Calculated properties

crystal & symmetry & system & theory & result \\
\hline
AgIn4AlSe8 & P-42m & at 300 K & r2SCAN+rVV10 & median group velocity of heat-carrying phonons along the direction of lowest thermal conductivity 1.3 km s⁻¹; κ-weighted median phonon lifetime for transport along the least conductive direction 49 ps \\
WMo3Se2S6 & P-6m2 & at 600 kelvin & r2SCAN+rVV10 & median group velocity of heat-carrying phonons along the direction of highest thermal conductivity 2.7 km s⁻¹; median lifetime of heat-carrying phonons along the direction of highest thermal conductivity 20 ps \\
Ti5Al2C3 MAX phase & - & at 300 kelvin & r²SCAN & median group velocity of heat-carrying phonons along the direction of lowest thermal conductivity 2.4 km s⁻¹; κ-weighted median phonon lifetime for transport along the least conductive direction 14 ps \\
AgIn5Se4S4 & P-42m & at 300 K & r2SCAN+rVV10 & median group velocity of heat-carrying phonons along the direction of lowest thermal conductivity 1.4 km s⁻¹; κ-weighted median phonon lifetime for transport along the least conductive direction 44 ps \\
GaAlS3 & Cmc21 & at 300 K & r2SCAN+rVV10 & median group velocity of heat-carrying phonons along the direction of highest thermal conductivity 3.0 km s⁻¹; median lifetime of heat-carrying phonons along the direction of highest thermal conductivity 16 ps \\
MnPSe4 & C2/m & at 600 K & r2SCAN+rVV10 & median group velocity of heat-carrying phonons along the direction of highest thermal conductivity 2.4 km s⁻¹; median lifetime of heat-carrying phonons along the direction of highest thermal conductivity 7.3 ps \\
ZrGeTeSe3 & Cmc21 & at 600 kelvin & r2SCAN+rVV10 & median group velocity of heat-carrying phonons along the direction of highest thermal conductivity 1.7 km s⁻¹; median lifetime of heat-carrying phonons along the direction of highest thermal conductivity 9.9 ps \\
YScOSe2 & P4/nmm & at 300 kelvin & r²SCAN & median group velocity of heat-carrying phonons along the direction of highest thermal conductivity 2.1 km s⁻¹; median lifetime of heat-carrying phonons along the direction of highest thermal conductivity 5.2 ps \\
La2O2Te & I4/mmm & at 600 K & r²SCAN & median group velocity of heat-carrying phonons along the direction of lowest thermal conductivity 1.8 km s⁻¹; κ-weighted median phonon lifetime for transport along the least conductive direction 9.4 ps \\
Au2Ga2Se3S & C2 & at 300 kelvin & r²SCAN & median group velocity of heat-carrying phonons along the direction of lowest thermal conductivity 0.75 km s⁻¹; κ-weighted median phonon lifetime for transport along the least conductive direction 12 ps \\
MnSbS2Br & C2/m & at 300 K & r2SCAN+rVV10 & median group velocity of heat-carrying phonons along the direction of lowest thermal conductivity 1.3 km s⁻¹; κ-weighted median phonon lifetime for transport along the least conductive direction 15 ps \\
MgZrSe3 & P21/m & at 300 kelvin & r2SCAN+rVV10 & median group velocity of heat-carrying phonons along the direction of lowest thermal conductivity 1.6 km s⁻¹; κ-weighted median phonon lifetime for transport along the least conductive direction 21 ps \\
SrMnO2I & Cmcm & at 300 kelvin & r2SCAN+U & median group velocity of heat-carrying phonons along the direction of highest thermal conductivity 3.4 km s⁻¹; median lifetime of heat-carrying phonons along the direction of highest thermal conductivity 2.2 ps \\
CuTiO3 & P-1 & at 600 K & r²SCAN & median group velocity of heat-carrying phonons along the direction of highest thermal conductivity 2.9 km s⁻¹; median lifetime of heat-carrying phonons along the direction of highest thermal conductivity 5.0 ps \\
ZnMoN2 & P63/mmc & at 300 kelvin & r²SCAN & median group velocity of heat-carrying phonons along the direction of highest thermal conductivity 3.0 km s⁻¹; median lifetime of heat-carrying phonons along the direction of highest thermal conductivity 3.1 ps \\
InSbSe & Cm & at 300 kelvin & r2SCAN+rVV10 & median group velocity of heat-carrying phonons along the direction of highest thermal conductivity 1.3 km s⁻¹; median lifetime of heat-carrying phonons along the direction of highest thermal conductivity 24 ps \\
CuScOTe & P4/nmm & at 300 kelvin & r²SCAN & median group velocity of heat-carrying phonons along the direction of highest thermal conductivity 2.2 km s⁻¹; median lifetime of heat-carrying phonons along the direction of highest thermal conductivity 0.81 ps \\
InGeAsS & P3m1 & at 600 kelvin & r2SCAN+rVV10 & median group velocity of heat-carrying phonons along the direction of highest thermal conductivity 1.8 km s⁻¹; median lifetime of heat-carrying phonons along the direction of highest thermal conductivity 13 ps \\
O3-NaScO2 & R-3m & at 600 kelvin & r²SCAN & median group velocity of heat-carrying phonons along the direction of highest thermal conductivity 3.3 km s⁻¹; median lifetime of heat-carrying phonons along the direction of highest thermal conductivity 1.1 ps \\
ThNBr & P4/nmm & at 300 kelvin & r2SCAN+rVV10 & median group velocity of heat-carrying phonons along the direction of lowest thermal conductivity 1.1 km s⁻¹; κ-weighted median phonon lifetime for transport along the least conductive direction 12 ps \\
VMo3Se8 & P-6m2 & at 300 kelvin & r2SCAN+rVV10 & median group velocity of heat-carrying phonons along the direction of lowest thermal conductivity 1.6 km s⁻¹; κ-weighted median phonon lifetime for transport along the least conductive direction 84 ps \\
HfGe2 & Cmcm & at 300 K & r²SCAN & median group velocity of heat-carrying phonons along the direction of lowest thermal conductivity 1.9 km s⁻¹; κ-weighted median phonon lifetime for transport along the least conductive direction 32 ps \\
δ-TaON & - & at 600 kelvin & r²SCAN & median group velocity of heat-carrying phonons along the direction of lowest thermal conductivity 2.2 km s⁻¹; κ-weighted median phonon lifetime for transport along the least conductive direction 25 ps \\
BaSi(BO3)2 & R-3 & at 300 K & r²SCAN & median group velocity of heat-carrying phonons along the direction of highest thermal conductivity 3.0 km s⁻¹; median lifetime of heat-carrying phonons along the direction of highest thermal conductivity 3.2 ps \\
GaS2 & P-1 & at 300 kelvin & r2SCAN+rVV10 & median group velocity of heat-carrying phonons along the direction of lowest thermal conductivity 1.0 km s⁻¹; κ-weighted median phonon lifetime for transport along the least conductive direction 22 ps \\
β-ZrNCl & - & at 600 kelvin & r2SCAN+rVV10 & median group velocity of heat-carrying phonons along the direction of lowest thermal conductivity 1.7 km s⁻¹; κ-weighted median phonon lifetime for transport along the least conductive direction 32 ps \\
BaCu2V2O8 & I-42d & at 300 kelvin & r²SCAN & median group velocity of heat-carrying phonons along the direction of lowest thermal conductivity 1.7 km s⁻¹; κ-weighted median phonon lifetime for transport along the least conductive direction 10 ps \\
Ba3Sc2H2O5 & I4/mmm & at 300 kelvin & r²SCAN & median group velocity of heat-carrying phonons along the direction of lowest thermal conductivity 2.2 km s⁻¹; κ-weighted median phonon lifetime for transport along the least conductive direction 96 ps \\
Ca2ZnAsP & Cmc21 & at 300 kelvin & r²SCAN & median group velocity of heat-carrying phonons along the direction of highest thermal conductivity 2.2 km s⁻¹; median lifetime of heat-carrying phonons along the direction of highest thermal conductivity 7.4 ps \\
As2Se3 & P-1 & at 300 kelvin & r2SCAN+rVV10 & median group velocity of heat-carrying phonons along the direction of lowest thermal conductivity 0.96 km s⁻¹; κ-weighted median phonon lifetime for transport along the least conductive direction 9.4 ps \\
VWSe2S2 & P-6m2 & at 600 kelvin & r2SCAN+rVV10 & median group velocity of heat-carrying phonons along the direction of highest thermal conductivity 2.4 km s⁻¹; median lifetime of heat-carrying phonons along the direction of highest thermal conductivity 23 ps \\
K2Al2Sb2O7 & P-3m1 & at 300 kelvin & r²SCAN & median group velocity of heat-carrying phonons along the direction of highest thermal conductivity 2.8 km s⁻¹ \\